Simulation summary

We ran DFT (PBEsol) on In2GaAlO6 [Cm] and found that its static dielectric constant is 15.3.
We ran DFT (PBEsol) on ScYN2 [No. 160] and found that its static dielectric constant is 13.3.
When KNa2Al3F12 [No. 5] is calculated with DFT (r2SCAN), the static dielectric constant is 4.8.
We ran DFT (PBEsol) on corundum-type In2O3 [R-3c] (-2.4% biaxial strain in the (0001) plane) (remark: doubtful) and found that its static dielectric constant is 12.0.